First-principles data

AlHg<sub>2</sub>LiSe<sub>4</sub> (space group I-4) was studied in r²SCAN, where its conventional cell volume (Z = 2) equals 418.5 Å³. ScFe<sub>3</sub>O<sub>6</sub> (space group R3) was studied in PBE, where its cell volume (hexagonal axes) equals 317.7 Å³ and its number of formula units Z equals 3. Within vdW-DF-cx, AlGaO<sub>3</sub> (space group Cm) is found to have a unit cell volume (Z = 4) of 202.9 Å³. In<sub>5</sub>Zn<sub>8</sub>Mg<sub>7</sub>N<sub>5</sub>S<sub>15</sub> (space group Pmc2<sub>1</sub>) was studied in r²SCAN, where its unit cell volume (80 atoms) equals 1547 Å³. Within r²SCAN+SOC, Y<sub>8</sub>C<sub>2</sub>BiSb<sub>3</sub> (space group Amm2) is found to have a unit cell volume of 726.1 Å³ and a number of formula units Z of 2. Pb<sub>2</sub>SrK<sub>2</sub>Se<sub>4</sub> (space group C2/m) was studied in r²SCAN, where its conventional cell volume equals 600.7 Å³ and its number of formula units Z equals 2. Within AM05, BiVLi<sub>2</sub>O<sub>6</sub> (space group R3) is found to have a unit cell volume (hexagonal axes, 30 atoms) of 339.1 Å³. VWO<sub>4</sub> (space group Pnc2) was studied in PET-OMat-S (machine-learned potential), where its cell volume V (12 atoms) equals 137.1 Å³. NiTaSi<sub>2</sub> (space group Pmn2<sub>1</sub>) was studied in AM05, where its volume of the unit cell equals 103.6 Å³ and its number of formula units Z equals 2. Ru<sub>3</sub>FeY<sub>2</sub>As<sub>2</sub>P<sub>2</sub> (space group C2) was studied in HSE06, where its conventional cell volume equals 316.0 Å³ and its number of formula units Z equals 2. Within r²SCAN+rVV10, MoCaSr<sub>2</sub>O<sub>6</sub> (space group P2<sub>1</sub>/c) is found to have a unit cell volume (Z = 2) of 273.0 Å³. Within HSE12, Fr6S2IBr (space group P-6m2) is found to have a unit cell volume of 563.1 Å³, a number of formula units Z of 1 and a volume per atom of 56.31 Å³. Within rVV10, Se<sub>4</sub>I<sub>4</sub>BrCl<sub>3</sub> (space group P1) is found to have a volume of the unit cell of 429.7 Å³ and a number of formula units Z of 1. Within r²SCAN, Pt<sub>8</sub>Ni (space group I4/mmm) is found to have a cell volume of 271.8 Å³ and a number of atoms in the cell of 18. RhPtAgAl (space group F-43m) was studied in r²SCAN, where its unit cell volume (Z = 4) equals 241.5 Å³. Within TM, Cd<sub>5</sub>S<sub>2</sub>Se<sub>2</sub>Te (space group R3m) is found to have a cell volume V (hexagonal axes, 30 atoms) of 846.0 Å³.